With r2SCAN, we obtain for WFeB3 (Cmcm) a sizes of spin moments (with spin-orbit coupling, Fe) of 1.67 μB. With r2SCAN, we obtain for Ga3Ni5 (Cmmm, no. 65) a states at the Fermi level of 0.48 per eV per atom. With r2SCAN, we obtain for SrRh6SiBi3 (P-6m2, no. 187) a shear modulus of 57.3 GPa, a Young's modulus of 151 GPa, a Poisson ratio of 0.32, a density of 11.1 g/cm³, a hydrostatic bulk modulus of 140 GPa and a universal anisotropy index of 0.13. Calculations on the point defect Si(As) in BaLi4As2 (R-3m, no. 166) (1 in every 14 substituted) with optB88-vdW (remark: doubtful: the moment doesn't fit the electron count, so bands are partly filled on this k-mesh) yield a net spin moment of the cell of 0.741 μB and a largest spin moment on one atom of 0.256 μB. With r2SCAN, we obtain for Sc5Fe2Te2 (Cmcm) a sizes of spin moments (with spin-orbit coupling, Fe) of 2.08 μB. Calculations on ZnK2Te2 (Ibam, no. 72) with r2SCAN+rVV10 yield a bulk modulus of 21 GPa. Calculations on the point defect Vac(Rh) in 3R-RhCuO2 (at the allowed chemical potentials that minimize its formation energy) with r2SCAN with HSE06 band edges yield a formation energy with Fermi level at valence band top (charge -3) of 6.38 eV. With r2SCAN+U+rVV10, we obtain for Mn2IBr3 (P-3m1) an electron density of states mass of 2.4 m_e, an effective density of conduction states at 300 K of 9.5e+19 per cm³, a distance to the next conduction band of its spin of 0.04 eV, a hole mass of 1.7 m_e, a hole density of states mass of 3.6 m_e and an effective density of valence states at 300 K of 1.7e+20 per cm³. Calculations on VFeRu2 (P4/mmm) with r2SCAN with spin–orbit coupling yield a magnetic anisotropy constant of -1.48 MJ/m³ and a magnetic anisotropy energy of -0.49 meV per magnetic atom. Calculations on Bi2SSe2 (R3m, no. 160) with HSE06+D3 yield a computed smallest direct gap of 1.257 eV and a hole mass (harmonic mean over directions) of 0.946 m_e. With r2SCAN, we obtain for Pb5SSe3Te (I4mm, no. 107) (-2.25% [001] uniaxial strain, lateral dimensions fixed) a lowest optical phonon at the zone centre (negative if imaginary) of -60.82 cm⁻¹. With r2SCAN+rVV10 and r2SCAN, we obtain for ZnCaBaAs2 (Cmc2_1, no. 36) an electron Frohlich coupling of 0.714, an electron polaron binding of 17 meV, an electron polaron mass of 0.36 m_e, a hole Frohlich coupling of 0.774, a hole polaron binding of 19 meV and a hole polaron mass of 0.48 m_e. Calculations on Ga6Ni6Sc (Immm, no. 71) with r2SCAN yield a field gradient Vzz (Sc) of -1.86 ×10²¹ V/m², a field gradient's asymmetry (Sc) of 0.18, a quadrupole coupling size (Sc) of 9.91 MHz and a highest NQR line (Sc) of 2.12 MHz. With HSE06, we obtain for C4H8N10O6 (P-1, no. 2) a computed band gap of 3.2 eV. With PBEsol, we obtain for AlIn4As2Sb3 (Imm2, no. 44) an elastic Debye temperature of 221.9 K. With PBEsol, we obtain for ordered Sc0.5Al0.5N (Pmc2_1, no. 26) a volume of 12 Å³ per atom.